Calculated properties

Zn4Ge5As6Po in F-43m was studied in r2SCAN meta-GGA, where its magnetic moment equals 0.00 μB per formula unit.

Within r2SCAN+U+rVV10, CrVF8 in P2 is found to have a total magnetic moment per formula unit of 0.00 μB.

WFe2AuN in P4/mmm was studied in PBEsol+SOC (remark: not the ground state), where its total magnetic moment per formula unit equals 4.72 μB.

NaSrGd2Y3O5Cl6 in Cm was studied in HSE06 hybrid DFT, where its magnetic moment equals 0.00 μB/formula unit.

Within r2SCAN+rVV10, Cu2GaTe3 in Imm2 is found to have a magnetic moment of 0.00 μB/formula unit.

CuMg2InSe4 in I-4 was studied in r2SCAN meta-GGA, where its magnetic moment per formula unit equals 0.00 μB.

Na2CoFeF8 in Cmmm was studied in r2SCAN+U, where its magnetic moment per formula unit equals 1.00 μB.

Within DFT (PBE), delafossite PrCuO2 (remark: other calculations of this phase find no net moment) is found to have a magnetic moment of 2.0 μB per formula unit.

Within r2SCAN meta-GGA, Li7Ba6Cu3MgGe4Si2S24 in P1 is found to have a magnetic moment per formula unit of 0.00 μB.

LuMgBC2 in Cm was studied in r2SCAN meta-GGA, where its magnetic moment equals 0.00 μB/formula unit.

Within r2SCAN+rVV10, LiBa3LaTeO8 in Cmcm is found to have a total spin moment per formula unit of 0.00 μB.

Within DFT (PBEsol), gadolinium scandate in P21/m (remark: another spin order may be lower) is found to have a magnetic moment per formula unit of 7.0 μB.

Sr2BeAs2 in Ibam was studied in DFT (PBE), where its magnetic moment equals 0.00 μB per formula unit.

Within HSE06+D3, β-tin monosulfide is found to have a magnetic moment of 0.00 μB per formula unit.

Within r2SCAN+rVV10, Li2InGaO4 in Pc is found to have a total spin moment per formula unit of 0.00 μB.

Within r2SCAN+rVV10, Y3PtO in Cmcm (remark: the magnetic order is undecided) is found to have a total magnetic moment of 0.00 μB per formula unit.